Simulation summary

Calculations on cubic NaBr(100) deposited on sulvanite-type Cu$_{3}$TaTe$_{4}$(100) with r²SCAN+rVV10 with HSE06 band edges yield a valence band lineup (NaBr measured from Cu$_{3}$TaTe$_{4}$) of -2.43 eV and a conduction band lineup (NaBr measured from Cu$_{3}$TaTe$_{4}$) of 1.27 eV.

With r²SCAN+rVV10, we obtain for zinc-blende ZnTe(110) deposited on chalcopyrite AgAlTe$_{2}$(110), lattice match 2 (remark: this method missed its lab check) a valence band lineup (ZnTe measured from AgAlTe$_{2}$) of -0.14 eV and a conduction band lineup (ZnTe measured from AgAlTe$_{2}$) of -0.14 eV.

With r²SCAN+rVV10 with HSE06 band edges, we obtain for cubic TiPtGe(110) deposited on orthorhombic ScAlN$_{2}$(010) [wurtzite (10-10)] a valence band lineup (TiPtGe measured from ScAlN$_{2}$) of 1.90 eV and a conduction band lineup (TiPtGe measured from ScAlN$_{2}$) of -0.81 eV.

With r²SCAN+rVV10 with HSE06 band edges, we obtain for tetragonal ZrO$_{2}$(100) deposited on M'-GdTaO$_{4}$(001) (remark: 4f levels left out) a valence band lineup (ZrO$_{2}$ measured from GdTaO$_{4}$) of 0.29 eV and a conduction band lineup (ZrO$_{2}$ measured from GdTaO$_{4}$) of 0.38 eV.

With r²SCAN+rVV10 with HSE06 band edges, we obtain for Cmc21 Ge2ON2(110) on Fdd2 Ag2O3(010) a valence band lineup (Ge$_{2}$ON$_{2}$ measured from Ag$_{2}$O$_{3}$) of -0.83 eV and a conduction band lineup (Ge$_{2}$ON$_{2}$ measured from Ag$_{2}$O$_{3}$) of 1.93 eV.

With r²SCAN+rVV10 with HSE06 band edges, we obtain for In₂O₃ (100) on top of Cu₂ZnGeS₄ (001) a valence band lineup (In$_{2}$O$_{3}$ measured from Cu$_{2}$ZnGeS$_{4}$) of -2.14 eV and a conduction band lineup (In$_{2}$O$_{3}$ measured from Cu$_{2}$ZnGeS$_{4}$) of -1.20 eV.

Calculations on cubic Cu$_{3}$TaS$_{4}$(100) deposited on NaCl-type LuN(100) with r²SCAN+rVV10 with HSE06 band edges yield a valence band lineup (Cu$_{3}$TaS$_{4}$ measured from LuN) of -1.32 eV and a conduction band lineup (Cu$_{3}$TaS$_{4}$ measured from LuN) of 0.47 eV.

With r²SCAN+rVV10 with HSE06 band edges, we obtain for cubic K$_{2}$SiF$_{6}$(110) deposited on spinel Co$_{3}$O$_{4}$(110) a valence band lineup (K$_{2}$SiF$_{6}$ measured from Co$_{3}$O$_{4}$) of -4.34 eV and a conduction band lineup (K$_{2}$SiF$_{6}$ measured from Co$_{3}$O$_{4}$) of 2.66 eV.

Calculations on cubic Sc$_{2}$O$_{3}$(110) deposited on orthorhombic ScAlN$_{2}$(110) [wurtzite (10-10)] with r²SCAN+rVV10 with HSE06 band edges yield a valence band lineup (Sc$_{2}$O$_{3}$ measured from ScAlN$_{2}$) of -1.54 eV and a conduction band lineup (Sc$_{2}$O$_{3}$ measured from ScAlN$_{2}$) of -0.07 eV.

With r²SCAN+rVV10 with HSE06 band edges, we obtain for P-3m1 MgI2(01-11) on P42/mnm MnF2(100) a valence band lineup (MgI$_{2}$ measured from MnF$_{2}$) of 0.63 eV and a conduction band lineup (MgI$_{2}$ measured from MnF$_{2}$) of -0.05 eV.

Calculations on tetragonal SnO$_{2}$(100) deposited on cubic KZnF$_{3}$(110) with r²SCAN+rVV10 with HSE06 band edges yield a valence band lineup (SnO$_{2}$ measured from KZnF$_{3}$) of 1.26 eV and a conduction band lineup (SnO$_{2}$ measured from KZnF$_{3}$) of -2.27 eV.

Calculations on tetragonal CsAgO(110) deposited on rhombohedral KYS$_{2}$(10-14) with r²SCAN+rVV10 with HSE06 band edges yield a valence band lineup (CsAgO measured from KYS$_{2}$) of -0.46 eV and a conduction band lineup (CsAgO measured from KYS$_{2}$) of -0.98 eV.

With hybrid DFT (HSE06), we obtain for cubic AlP(110) deposited on tetragonal ZnGeAs$_{2}$(110) (remark: not checked against measurements) a valence band lineup (AlP measured from ZnGeAs$_{2}$) of -1.24 eV and a conduction band lineup (AlP measured from ZnGeAs$_{2}$) of -0.03 eV.

With r²SCAN+rVV10 with HSE06 band edges, we obtain for tetragonal CaHI(001) deposited on hexagonal WSe$_{2}$(0001) a valence band lineup (CaHI measured from WSe$_{2}$) of -1.51 eV and a conduction band lineup (CaHI measured from WSe$_{2}$) of 0.99 eV.

Calculations on cubic In$_{2}$O$_{3}$(110) deposited on orthorhombic ScAlO$_{3}$(100) with r²SCAN+rVV10 with HSE06 band edges yield a valence band lineup (In$_{2}$O$_{3}$ measured from ScAlO$_{3}$) of 0.41 eV and a conduction band lineup (In$_{2}$O$_{3}$ measured from ScAlO$_{3}$) of -3.52 eV.

With hybrid DFT (HSE06), we obtain for tetragonal ZnSiAs$_{2}$(110) deposited on tetragonal CuGaSe$_{2}$(110) (remark: not checked against measurements) a valence band lineup (ZnSiAs$_{2}$ measured from CuGaSe$_{2}$) of 0.22 eV and a conduction band lineup (ZnSiAs$_{2}$ measured from CuGaSe$_{2}$) of 0.54 eV.